Y2PtS in Cmcm, no. 63; r2SCAN meta-GGA; energy above hull 4 meV/atom; cohesive energy 6.02 eV/atom; states at Fermi level 0.45 per eV per atom; unenhanced Sommerfeld coefficient 4.28 mJ/(mol K²); density 7.64 g/cm³; formation energy with spin-orbit coupling -1.793 eV/atom